First-principles data

DFT-r2SCAN predicts that TaNbC in P3m1 has a volume of the unit cell of 41.92 Å³, a number of atoms in the cell of 3 and a volume per atom of 13.97 Å³.